First-principles data

GaSiAs [Imm2]
functional: r2SCAN+rVV10
unit-cell volume: 260.0 Å³
number of atoms in the cell: 12
volume per atom: 21.67 Å³